formula; space group; theory; magnetic moment per atom [μB per atom]
Ga5Ni6Hf2; #200; DFT (r2SCAN); 0.0
AlLaSiS5; #9; r2SCAN+rVV10; 0.0
BaAg2CuF6; P21/c; DFT (r2SCAN); 0.1
half-Heusler PdErSb; -; vdW-DF-cx+U; 1.0